Calculated properties

Calculations on La₄O₄SeS₂ (space group Amm2) with r²SCAN yield a phonon cutoff frequency of 532 1/cm, a highest LO phonon frequency at Γ of 515 1/cm, a first moment of the normalized phonon density of states of 230 1/cm, a Debye temperature Θ_D based on the mean phonon frequency ⟨ω⟩ of 442 K, a widest phononic band gap of 9 1/cm and a phonon zero-point energy E_ZP of 42.8 meV atom⁻¹.
With r2SCAN+rVV10, we obtain for Nb₂WSe₂S₄ (space group Cm) an elastic stiffness constant C44 of 10.4 GPa, an elastic stiffness constant C55 of 10.3 GPa, an elastic stiffness constant C66 of 68.9 GPa, an elastic stiffness constant C15 of -0.9 GPa, an elastic stiffness constant C25 of 0.9 GPa and an elastic stiffness constant C35 of -0.2 GPa.
With rev-vdW-DF2, we obtain for In₂Al₂As₃Sb (space group R3m) a frequency of the lowest Γ-point optical mode (negative values denote imaginary frequencies) of 29.33 1/cm.
Calculations on La2PoI2 (space group P-3m1) with vdW-DF3-opt2 yield an exfoliation energy normalised by in-plane area of 14.06 meV/Å².